DFT results

According to DFT-r2SCAN, beryllium tungstate [Pm-3n, No. 223] has a magnetic moment of 0.00 μB per formula unit.